Computed values

At the r²SCAN level, Ru4GaAl3 (space group #47) shows a L* (CIELAB colour) of 61, a CIELAB a* of 29, a colour coordinate b* of -8 and a C* (CIELAB color) of 30.